Calculated properties

Q: What does PET-OMat-S (machine-learned potential) give for CaRhAl4Si2 [P4/mmm]?
A: The bulk modulus is 88 GPa.

Task: estimate the r2SCAN result for CuGaTeS [Cc].
Answer: rms displacement along one axis at 298 K (Cu) 0.121 Å, rms displacement along one axis at 298 K (Ga) 0.098 Å, rms displacement along one axis at 298 K (Te) 0.093 Å and rms displacement along one axis at 298 K (S) 0.093 Å

Task: estimate the r²SCAN+rVV10 result for RbPaCl6 [R-3m].
Answer: volume 31.0 Å³ per atom

Task: estimate the r2SCAN result for Ti4Rh15Sn [P4/mmm].
Answer: states at the Fermi level per eV per atom of its element (Ti 3d) 0.76, states at the Fermi level per eV per atom of its element (Rh 4d) 0.71, states at the Fermi level per eV per atom of its element (Sn 5s) 0.10 and states at the Fermi level per eV per atom of its element (Sn 5p) 0.20

Q: What does HSE06+SOC give for electrons in SrSn2As2 [R-3m]?
A: The Seebeck coefficient at 600 K (doping 1e+18 per cm³) is -106 μV/K, the Seebeck coefficient at 600 K (doping 1e+19 per cm³) is -155 μV/K, the Seebeck coefficient at 600 K (doping 1e+20 per cm³) is -200 μV/K and the Seebeck coefficient at 600 K (doping 1e+21 per cm³) is -65 μV/K.

Task: estimate the r2SCAN result for a neutral O-site vacancy in double perovskite Sr2AlNbO6.
Answer: change of the net moment by a vacancy 0.00 μB

Q: What does r²SCAN+SOC give for electron transport in stillwellite-type BaBPO5?
A: The Seebeck coefficient at 300 K (doping 1e+18 per cm³) is -402 μV/K, the Seebeck coefficient at 300 K (doping 1e+19 per cm³) is -212 μV/K and the Seebeck coefficient at 300 K (doping 1e+20 per cm³) is -68 μV/K.

Q: What does r2SCAN give for a (10-13) slab of Ti2CuZn3 [P6_3/mmc]?
A: The surface energy is 1.85 J/m².

Task: estimate the r2SCAN result for Y6MgSi2S14 [P3].
Answer: energy of formation -1.93 eV per atom

Q: What does r2SCAN give for ScTi2InN [P4/mmm]?
A: The field gradient Vzz (Sc) is -4.98 ×10²¹ V/m², the field gradient's asymmetry (Sc) is 0.00, the quadrupole coupling size (Sc) is 26.5 MHz, the highest NQR line (Sc) is 5.68 MHz, the field gradient Vzz (Ti) is -8.10 ×10²¹ V/m² and the field gradient's asymmetry (Ti) is 0.12.

Q: What does HSE06 give for Sb2Ga2NAs3 [P3m1]?
A: The density of states within about 0.2 eV of the Fermi level is 0.151 states/eV per atom.

Q: What does r2SCAN give for a (0001) slab of Hf5NiSn3 [P6_3/mcm] (terminated by half a plane of Hf2Ni, with Hf3Sn3 beneath)?
A: The outer atoms move out from slab middle (Hf) is -0.19 Å and the outer atoms move out from slab middle (Ni) is -0.04 Å.

Task: estimate the r2SCAN result for TaV2Sb [Ama2].
Answer: electrons per atom (filled shells, Sb 5p) 3.6 and band centre from the Fermi level (filled shells, Sb 5p) -4.56 eV

Q: What does r²SCAN with HSE06 band edges give for In on Cu's site in Cu2HgIn2S5 [Cm] (site 2a at 0 0 0) (remark: further charges may be stable)?
A: The transition level above valence band (+2/+1) is 0.72 eV, the transition level below conduction band (+2/+1) is 0.02 eV, the transition level above valence band (+1/0) is 0.74 eV and the transition level below conduction band (+1/0) is 0.01 eV.

Task: estimate the r²SCAN+rVV10 result for BaPdS2(110) (Cmcm) covered by CuAu3(111) (Pm-3m) (remark: this method failed a lab check: work of separation).
Answer: work of separation 0.72 J/m²

Task: estimate the r²SCAN+rVV10 result for K(NH3)2I [C2/c].
Answer: volume 14.0 Å³ per atom

Q: What does TASK give for Re2GaC [P6_3/mmc] (at 2.5 GPa)?
A: The density of states within about 0.2 eV of the Fermi level is 0.706 states/eV per atom.

Task: estimate the r2SCAN result for LaTi2Pt2 [I4/mmm].
Answer: absorption of a small sphere in water (400 to 700 nm) 19 μm²/μm³ and absorption of a small sphere in water (700 to 1350 nm) 5.7 μm²/μm³

Q: What does r2SCAN give for LaZn3Ga3 [P2_1/m]?
A: The interband ε2 (0.5 eV) is 69, the interband ε2 (0.75 eV) is 54, the interband ε2 (1 eV) is 45, the interband ε2 (1.25 eV) is 41, the interband ε2 (1.5 eV) is 38 and the interband ε2 (2 eV) is 32.

Q: What does r2SCAN give for Fe2RhPt [P4/mmm]?
A: The interband ε2 (3 eV) is 20 and the interband ε2 (5 eV) is 6.2.

Q: What does r²SCAN+D3(BJ) give for Ba4Nb2O9 [P6_3/m] (remark: without LO-TO splitting)?
A: The top optical phonon is 800 cm⁻¹.

Task: estimate the HSE06 result for CrTa2F12 [P-1].
Answer: electronic permittivity 2.26, refractive index 1.50, birefringence 0.006, reflectance below the gap 0.040 and electronic polarisability 14.3 Å³ per formula unit

Q: What does r²SCAN+rVV10 give for Pb2CuO2IBr [Cm]?
A: The energy above hull is 43 meV/atom, the cohesive energy is 3.68 eV/atom, the density is 7.70 g/cm³ and the formation energy with spin-orbit coupling is -0.894 eV/atom.

Q: What does r²SCAN+SOC give for p-type transport in Na3LiP2O7 [C222_1] (remark: The holes are so heavy that they may hop rather than move in bands, which the calculation assumes)?
A: The Seebeck coefficient at 300 K (doping 1e+18 per cm³) is 744 μV/K, the Seebeck coefficient at 300 K (doping 1e+19 per cm³) is 546 μV/K, the Seebeck coefficient at 300 K (doping 1e+20 per cm³) is 349 μV/K and the Seebeck coefficient at 300 K (doping 1e+21 per cm³) is 165 μV/K.